Calculations on CaAu₄Ag₂ (I4/mmm) with WC yield a N(E) within ~0.2 eV of EF of 0.315 states/eV per atom.

With SevenNet-0 (machine-learned potential), we obtain for MnNi₂ (C2/m) (remark: not the ground state) a shear modulus (VRH average) of 45.01 GPa, a modulus of elasticity (Hill average) of 122.8 GPa, a polycrystalline Poisson's ratio ν (Hill average) of 0.364, a polycrystalline longitudinal elastic wave velocity vl of 5.053 km s⁻¹, a transverse acoustic velocity vT in polycrystalline form of 2.335 km s⁻¹ and a Debye characteristic temperature from elastic data of 346.4 K.